Q: What does r2SCAN+D3(BJ)-ATM give for AgZnInSe3 in P1?
A: The unit cell volume is 155.1 Å³ and the number of formula units Z is 1.

Task: estimate the DFT-r2SCAN result for Cu12Zn3Ge in P4/mmm.
Answer: volume of the unit cell (16 atoms) 192.2 Å³

Q: What does r2SCAN+SOC give for W3Si4 in I4/mmm?
A: The unit cell volume (Z = 2) is 192.3 Å³.

Q: What does DFT-r2SCAN give for CsAlF4 in I4/mcm?
A: The unit cell volume is 1867 Å³, the number of atoms in the cell is 120 and the volume per atom is 15.56 Å³.

Task: estimate the MACE-MPA-0 (machine-learned potential) result for K2MoF6 in P-3m1.
Answer: volume of the unit cell 150.9 Å³ and number of formula units Z 1

Q: What does DFT (LDA) give for HfTiN2S in I4mm?
A: The cell volume V is 176.4 Å³ and the number of atoms in the cell is 10.

Q: What does DFT-HSE06 give for C15 ZrCr2 in Fd-3m?
A: The unit cell volume is 352.5 Å³ and the number of atoms in the cell is 24.

Task: estimate the DFT-PBE result for rock-salt BaO.
Answer: volume of the unit cell 177.0 Å³, number of formula units Z 4 and volume per atom 22.12 Å³

Q: What does DFT-PBEsol give for Zn4TeSe3 in P-43m?
A: The unit cell volume is 189.6 Å³ and the number of formula units Z is 1.

Task: estimate the r2SCAN+U+rVV10 result for AgFeO(SeO3) in P21/c.
Answer: cell volume V 348.9 Å³ and number of atoms in the cell 28

Q: What does r2SCAN+rVV10 give for Sr8Bi5Sb in I-4?
A: The cell volume V (28 atoms) is 1023 Å³.

Task: estimate the DFT-PBE result for Ba3Mg2Hf3Sb10 in Amm2.
Answer: cell volume (36 atoms) 1020 Å³ and volume per atom 28.32 Å³